r2SCAN predicts that Fr3Sr2F7 in I4/mmm has an average net Bader charge per Fr atom of 0.92 e, an average net Bader charge per Sr atom of 1.69 e and an average net Bader charge per F atom of -0.88 e.

HSE06 + spin-orbit coupling gives electrons in In2SbP in I-42d a max. power factor/τ (Seebeck magnitude ≥ 100 μV/K, T = 900 K) of 4.5 ×10¹⁰ W/(m K² s).